Simulation summary

La2Cu7Zn3 (P2/m) / r2SCAN / cell volume: 195.0 Å³ / number of formula units Z: 1 / volume per atom: 16.25 Å³
Ge2TeSe (Pm) / PBEsol / unit-cell volume (4 atoms): 97.29 Å³
Al₈SiCN₄S₂ (Amm2) / r2SCAN / conventional cell volume: 440.4 Å³ / number of atoms in the cell: 32
Sr₃BiN (Pm3̄m) / r2SCAN / conventional cell volume (Z = 1): 142.4 Å³
ordered RuGe₀.₂₅Si₀.₇₅ (R3) / SevenNet-0 (machine-learned potential) / cell volume V (hexagonal axes): 327.2 Å³ / number of atoms in the cell: 24 / volume per atom: 13.63 Å³
Ni₄AlGe₃ (Im3̄m) / PBEsol / volume of the unit cell: 195.5 Å³ / number of formula units Z: 2 / volume per atom: 12.22 Å³
NaHSe (P2₁/m) / CAM-B3LYP / volume of the conventional unit cell: 118.9 Å³ / number of atoms in the cell: 6
Fe₂W (P6₃/mmc) / SevenNet-l3i5 (machine-learned potential) / cell volume (Z = 4): 146.6 Å³
Ba₂Mg₃In₄ (Cmce) / r2SCAN / conventional cell volume: 1070 Å³ / number of formula units Z: 4 / volume per atom: 29.73 Å³
PbSn(BF4)F3 (P1) / r2SCAN / unit cell volume: 315.6 Å³ / number of formula units Z: 2 / volume per atom: 15.78 Å³
CdZn₃Te₄ (Pm) / PBEsol / unit-cell volume: 234.1 Å³ / number of formula units Z: 1 / volume per atom: 29.26 Å³
NaInTiCl6 (P312) / r2SCAN+U+rVV10 / unit cell volume: 244.3 Å³ / number of formula units Z: 1
K2ZnGeSe4 (P4/nbm) / SevenNet-0 (machine-learned potential) / conventional cell volume: 443.4 Å³ / number of atoms in the cell: 16 / volume per atom: 27.71 Å³
LiBeP (P4/nmm) / r2SCAN+rVV10 / unit cell volume (6 atoms): 80.10 Å³
CrCoNi₆ (I4/mmm) / PBEsol / volume of the unit cell: 336.8 Å³ / number of atoms in the cell: 32 / volume per atom: 10.52 Å³
Ti₃Co₃GeSi₂ (P6̄) / SevenNet-l3i5 (machine-learned potential) / unit cell volume: 119.1 Å³ / number of formula units Z: 1 / volume per atom: 13.24 Å³